With r2SCAN+rVV10, we obtain for ZrS3 (P2_1/m) a total magnetic moment per formula unit of 0.00 μB. With DFT (r2SCAN), we obtain for LiRuSi2O6 (R3) (remark: another spin order may be lower) a total magnetic moment per formula unit of 1.0 μB.